DFT results

Calculations on LTT NiPr2O4 (at 300 K) with r2SCAN+U yield a median mean free path Λ of thermal energy carriers of 16 nm, a κ-weighted median phonon speed of 2.9 km/s and a median phonon lifetime (heat-carrying modes) of 5.2 ps.
With DFT (r2SCAN), we obtain for a random alloy of Co0.5Ir1.5Al9 (P21/c) an average Co–Al bond length of 2.46 Å and an average Ir–Al bond length of 2.54 Å.
Calculations on a Sn dopant on a Si site (Sn_Si) (site 1 of 4) in Ge5Si7 (P-4m2, no. 115) (1 in 28) with DFT (r2SCAN) yield a ΔE_sub of 0.42 eV.
Calculations on LaPtSi (I41md) with r2SCAN+rVV10 yield a cell volume per atom of 22.0 A^3/atom.
Calculations on Cu3SrS2O2 (Amm2, no. 38) with DFT (r2SCAN) yield a formation energy per atom of -0.85 eV per atom.
With hybrid DFT (HSE06), we obtain for Bi4SnPo7 (P-3m1, no. 164) a computed minimum direct energy gap of 0.06 eV.
With DFT (r2SCAN), we obtain for PtSr5C2S2 (C2/m, no. 12) a density of 4.25 g/cm³, a cohesive energy per atom of 4.80 eV per atom and a DOS at EF of 0.119 per eV per atom.
With SevenNet-0 (machine-learned potential), we obtain for AlPdMg2 (P4/mmm, no. 123) a single-crystal elastic constant C44 of 43.64 GPa and a νH of 0.348.
Calculations on holes in HfS2 (Fd-3m, no. 227) with r2SCAN + SOC (remark: The undoped crystal's own electrons and holes change the coefficient by 10 μV/K or more up to 10¹⁸ per cm³ at 900 K, and the second set's often at heavier doping and lower temperature too. Those values hang on the gap, and on giving electrons and holes the same relaxation time. r2SCAN usually makes a gap too narrow. HSE06 gives these bands a gap of 1.37 eV) yield a peak τ-scaled power factor σS²/τ at 300 K under the constraint abs(S) ≥ 100 μV K⁻¹ of 8.2 ×10¹⁰ W/(m K² s).
Calculations on the 119Sn Mössbauer spectrum of Sc3CoSn (P63/mmc) with DFT (r2SCAN) yield a Sn isomer shift relative to CaSnO3 or SnO2 of 1.72 mm/s, a quadrupole splitting (QS) at the Sn site of 0.64 mm/s and an asymmetry parameter η of the Sn EFG tensor of 0.00.
With HSE06 + SOC, we obtain for the Ga0.5In0.5P/Al0.75In0.25P heterojunction, coherently strained to (110)-oriented GaAs a conduction band offset Ec(In0.25Al0.75P) − Ec(In0.5Ga0.5P) of -0.146 eV, a valence band offset Ev(In0.5Ga0.5P) − Ev(In0.25Al0.75P) of 0.354 eV, a computed Eg(In0.5Ga0.5P) of 1.945 eV and a computed Eg(In0.25Al0.75P) of 2.154 eV.
Calculations on MoCrLaCaO6 (Pc, no. 7) with r2SCAN+U yield an n-type DOS effective mass of 14 m_0, a conduction band effective density of states Nc at 300 K of 1.3e+21 per cm³, a separation between the lowest conduction band and the next one of the same spin of 0.00 eV, a spin splitting between the conduction band edges of 0.45 eV, an effective mass of holes of 3.2 m_0 and a density of states effective mass of holes of 4.8 m_0.
Calculations on Ga2CuRh4Ni (P4/mmm, no. 123) with DFT (r2SCAN) yield an average Bader volume of Ni of 10.2 Å^3, an average Bader volume of Rh of 15.6 Å^3, an average Bader volume of Cu of 10.3 Å^3 and an average Bader volume of Ga of 10.7 Å^3.
Calculations on AuRb2Br5 (I4mm, no. 107) with r2SCAN+rVV10 yield an average Bader charge of Rb of 0.86 e, an average Bader charge of Au of 0.46 e and an average Bader charge of Br of -0.44 e.
With r2SCAN with HSE06 band edges, we obtain for a Zr dopant on a La site (Zr_La) in GaLaSr2O5 (Fmmm, no. 69) a no. of unpaired electrons for defect charge +1 of 0.00, a no. of unpaired electrons for defect charge 0 of 1 and a no. of unpaired electrons for defect charge -1 of 0.00.
Calculations on Cr2EuNaO8 (I-4, no. 82) with DFT (r2SCAN) yield a local magnetic moment on Eu of 6.01 Bohr magnetons.
With DFT (r2SCAN), we obtain for NbAcO4 (I41/a, no. 88) a G of 36 GPa and an E of 97 GPa.
Calculations on Mg2Sc6O (Fm-3m, no. 225) with DFT (r2SCAN) yield a λ_dip (reflectance) of 460 nm and a reflectivity at the dip wavelength of 37 %.
With DFT (r2SCAN), we obtain for Ti5GeSb3 (P63/mcm, no. 193) a formation energy per atom of -0.63 eV per atom.
Calculations on CaSrGaSi (Amm2) with hybrid DFT (HSE06) (remark: doubtful: it includes the strain energy of another functional's geometry) yield a formation energy per atom of -0.49 eV per atom.
Calculations on Al8Cu4Zr (I4/mmm, no. 139) with DFT (r2SCAN) yield an ωp of 3.90 eV, an rms band velocity at the Fermi level of 5.43 ×10⁵ m/s, a ρ0λ product of 19.3 ×10⁻¹⁶ Ω m², a smallest principal plasma frequency of 3.59 eV, a max. plasma freq. of 4.04 eV and a resistivity × MFP along the best axis of 18.7 ×10⁻¹⁶ Ω m².
With r2SCAN+rVV10 with HSE06 band edges, we obtain for the cubic GaN(110)/rhombohedral LaAlO3(10-14) interface a valence band offset Ev(GaN) − Ev(LaAlO3) of 1.80 eV and a conduction band offset Ec(GaN) − Ec(LaAlO3) of -0.44 eV.
Calculations on AgRbO2 (Cmcm, no. 63) with DFT (r2SCAN) yield a formation energy per atom of -0.76 eV per atom.
With DFT-LDA, we obtain for AlInScY (P4mm, no. 99) a N(E) within ~0.2 eV of EF of 0.483 states/eV per atom and an average electron speed at the Fermi level of 3.178 10⁵ m/s.